First-principles data

r²SCAN + spin-orbit coupling predicts that holes in InP3O9 in Cc (remark: The holes are so heavy that they may hop rather than move in bands, which the calculation assumes) has a highest power factor over relaxation time (300 K) of 4.8 ×10¹⁰ W/(m K² s), a highest power factor over relaxation time (600 K) of 5.4 ×10¹⁰ W/(m K² s) and a highest power factor over relaxation time (900 K) of 5.4 ×10¹⁰ W/(m K² s).
r²SCAN + spin-orbit coupling predicts that holes in TaZnO3F in P-1 has a highest power factor over relaxation time (300 K) of 12 ×10¹⁰ W/(m K² s), a highest power factor over relaxation time (600 K) of 19 ×10¹⁰ W/(m K² s) and a highest power factor over relaxation time (900 K) of 21 ×10¹⁰ W/(m K² s).
r²SCAN + spin-orbit coupling predicts that holes in Li2W2O7 in P-1 (remark: The holes are so heavy that they may hop rather than move in bands, which the calculation assumes) has a highest power factor over relaxation time (300 K) of 7.7 ×10¹⁰ W/(m K² s), a highest power factor over relaxation time (600 K) of 8.8 ×10¹⁰ W/(m K² s) and a highest power factor over relaxation time (900 K) of 9.1 ×10¹⁰ W/(m K² s).
HSE06 + spin-orbit coupling predicts that holes in CaB4O6F2 in P-1 (remark: The holes are so heavy that they may hop rather than move in bands, which the calculation assumes) has a highest power factor over relaxation time (300 K) of 9.4 ×10¹⁰ W/(m K² s), a highest power factor over relaxation time (600 K) of 7.8 ×10¹⁰ W/(m K² s) and a highest power factor over relaxation time (900 K) of 6.1 ×10¹⁰ W/(m K² s).